At the r2SCAN+rVV10 level, GeBiGaTe$_4$ (C2/m) shows a unit cell volume of 838.2 Å³ and a number of formula units Z of 4.